Calculated properties

Fe14AlSi in Cmmm was studied in hybrid DFT (HSE06) (remark: doubtful), where its volume of the unit cell equals 398.5 Å³ and its number of atoms in the cell equals 32.
Sr3BrClF4 in Cmmm was studied in DFT-PBE, where its volume of the unit cell (36 atoms) equals 718.6 Å³ and its volume per atom equals 19.96 Å³.
B1 rubidium hydride was studied in DFT (LDA), where its volume of the unit cell equals 187.5 Å³ and its number of formula units Z equals 4.
Pd4Au4In in I4/mmm was studied in DFT (r2SCAN), where its volume of the unit cell equals 297.4 Å³, its number of formula units Z equals 2 and its volume per atom equals 16.52 Å³.
Within PBEsol+D3, SrSbH in R3m is found to have a volume of the unit cell (hexagonal axes, 9 atoms) of 222.2 Å³ and a volume per atom of 24.68 Å³.
Within GFN1-xTB (tight binding), In2Ga4AlP7 in Imm2 is found to have a volume of the unit cell of 646.6 Å³ and a number of formula units Z of 2.
ytterbium in Fm-3m was studied in PET-OMat-S (machine-learned potential), where its volume of the unit cell equals 118.6 Å³ and its number of atoms in the cell equals 4.
Within RPBE, MgZnBr4 in Cmmm is found to have a volume of the unit cell of 359.2 Å³ and a number of formula units Z of 2.